DFT results

Crystal, Symmetry, Functional, Remark, Net magnetic moment [μB/formula unit]
Cu2TiSnO6, Pmm2, LDA+U, not the ground state, 2.0
BaSrO2, R-3m, DFT-HSE06, -, 0.00
V3NiO8, Cm, r2SCAN+rVV10, another spin order may be lower, 3.0
BaCoN, Pnma, DFT-r2SCAN, -, 0.00
KBaNbO4, Pnma, DFT-r2SCAN, -, 0.00
HfVB4, P6/mmm, DFT-r2SCAN, -, 0.00
LaWO5, P2_1/c, r2SCAN+rVV10, -, 0.00
Ba2Sc2NiO6, I4mm, PBE+U, another spin order may be lower, 2.00
MnFeSi2, P4/mmm, DFT-r2SCAN, -, 0.66
V2Rh3Pd3, P6_3/mmc, DFT-PBE, -, 0.18
K2CuNbSe4, Fddd, r2SCANh, -, 0.00
InAlS2, I-4m2, rev-vdW-DF2, -, 0.00